First-principles data

According to PET-MAD-S 1.6 (machine-learned potential), IrCoW2 in Pmma, #51 has a unit-cell volume of 223.6 Å³, a number of atoms in the cell of 16 and a volume per atom of 13.98 Å³.
At the SCAN+rVV10 level, ZnCuAgSiTe4 in I-4, #82 shows a unit cell volume (16 atoms) of 438.7 Å³ and a volume per atom of 27.42 Å³.
At the MACE-MPA-0 (machine-learned potential) level, Sc4SiGe3 in Cm shows a cell volume V (16 atoms) of 302.9 Å³.
According to DFT (LDA), Re5V3 in P4/mmm, #123 has a volume of the conventional unit cell of 109.4 Å³ and a number of atoms in the cell of 8.
At the DFT (r2SCAN) level, YAlCO in P63mc shows a unit-cell volume of 107.0 Å³, a number of formula units Z of 2 and a volume per atom of 13.38 Å³.
At the DFT (r2SCAN) level, Co5Ta4Si3 in Amm2, #38 shows a unit cell volume (24 atoms) of 302.9 Å³.
At the DFT (r2SCAN) level, Ga2MoTa8Hf in Cccm, #66 shows a cell volume (48 atoms) of 841.4 Å³ and a volume per atom of 17.53 Å³.
At the DFT (r2SCAN) level, Ca6Si3O11(OH)2 in P-1 shows a unit cell volume (Z = 2) of 594.7 Å³.
According to rigid-ion Morse (force field), Ti2CaSrO6 in I-42m, #121 has a volume of the unit cell of 234.1 Å³ and a number of formula units Z of 2.
At the PET-OMat-S (machine-learned potential) level, GaKCsCl5 in Imm2, #44 shows a unit-cell volume of 550.8 Å³, a number of formula units Z of 2 and a volume per atom of 34.43 Å³.
At the PET-OMAD-S (machine-learned potential) level, V3Mo2Ru in P4/mmm shows a conventional cell volume of 82.14 Å³ and a number of atoms in the cell of 6.
According to r2SCAN-L, NiAl in P213 has a cell volume (Z = 4) of 96.59 Å³.
According to r2SCAN+rVV10, AgBe2AlTe4 in I-4 has a unit-cell volume of 415.8 Å³ and a number of formula units Z of 2.
At the hybrid DFT (HSE06) level, Mo4Bi3LuN12 in C2, #5 shows a cell volume V (40 atoms) of 623.8 Å³.
According to r2SCAN+rVV10, Al7As3P2S3 in Pmc21, #26 has a unit cell volume (30 atoms) of 660.9 Å³ and a volume per atom of 22.03 Å³.
At the DFT (r2SCAN) level, Mn6DyGe6 in P6/mmm, #191 shows a unit-cell volume (13 atoms) of 189.0 Å³ and a volume per atom of 14.54 Å³.
At the DFT (r2SCAN) level, InCrS2 in Cm shows a unit cell volume (Z = 4) of 346.6 Å³ and a volume per atom of 21.66 Å³.
At the MACE-MPA-0 (machine-learned potential) level, Sc2SbSe in R-3m, #166 shows a unit cell volume (hexagonal axes, 12 atoms) of 275.7 Å³ and a volume per atom of 22.98 Å³.
At the DFT (PBEsol) level, Al7Ag in P4/mmm, #123 shows a volume of the conventional unit cell (Z = 1) of 130.2 Å³.
According to SevenNet-l3i5 (machine-learned potential), Mg3Hf3Ni5Pd in Cmm2 has a unit cell volume (24 atoms) of 385.8 Å³.
According to Stillinger-Weber (force field), ZnCdS2 in R3m, #160 has a unit cell volume (hexagonal axes) of 265.9 Å³ and a number of formula units Z of 3.
At the PET-MAD-S 1.6 (machine-learned potential) level, AgPt2Sc in P4/mmm, #123 shows a unit-cell volume of 65.50 Å³ and a number of formula units Z of 1.
At the DFT (PBEsol) level, palladium monosilicide in Pm-3m, #221 shows a unit cell volume (Z = 1) of 27.68 Å³.
According to DFT (r2SCAN), CaNi4B in P6/mmm has a cell volume of 146.4 Å³ and a number of formula units Z of 2.
According to Stillinger-Weber (force field), Zn3Se2Te in I-4m2 has a unit cell volume of 296.7 Å³ and a number of atoms in the cell of 12.
According to PBE0, Zn3Mg2SSe4 in R3m, #160 has a cell volume (hexagonal axes, 30 atoms) of 709.8 Å³ and a volume per atom of 23.66 Å³.
According to hybrid DFT (HSE06), Cu2LaKB2S6 in P1, #1 has a volume of the conventional unit cell (Z = 1) of 269.9 Å³ and a volume per atom of 22.49 Å³.
According to DFT (r2SCAN), Al8AsPSb6 in Amm2 has a unit cell volume of 875.9 Å³ and a number of formula units Z of 2.
At the DFT (r2SCAN) level, Ni5Sb4O15 in P-3, #147 shows a cell volume V (48 atoms) of 513.1 Å³.
At the DFT (r2SCAN) level, silver indium telluride in Pmn21, #31 shows a volume of the conventional unit cell (Z = 2) of 275.0 Å³.
According to DFT (r2SCAN), Y2LuScO6 in I-42m, #121 has a volume of the unit cell of 281.2 Å³ and a number of formula units Z of 2.
At the PET-OMAD-S (machine-learned potential) level, AuLuGe in P63mc, #186 shows a volume of the conventional unit cell (6 atoms) of 116.9 Å³.